First-principles data

According to hybrid DFT (HSE06), LaNi2TaO6 (R3) has a total spin moment of 0.00 μB per formula unit.
According to PW91, C1 Cr1 N1 Ti1 (P4/mmm, tetragonal) (remark: not the ground state) has a total magnetic moment of 2.06 μB/formula unit.
At the r²SCAN+U+rVV10 level, Mohr's salt ((NH4)2Fe(SO4)2·6H2O) shows a total magnetic moment of 4.00 μB per formula unit.
At the DFT (r2SCAN) level, La2 P2 Sc1 (P4/nmm, tetragonal) shows a net magnetic moment of 0.00 μB/formula unit.